With fully quasi-harmonic phonons in HSE06 (with r²SCAN's k-mesh correction), we obtain for Ga2TeS2 (I41md, No. 109) a mean linear thermal expansivity at room temperature from fully quasi-harmonic HSE06 phonons of 9.2 ppm/K.